DFT results

* Bi2 Cl1 O4 Y1 in #123: r2SCAN meta-GGA cell volume V 133.8 Å³, number of atoms in the cell 8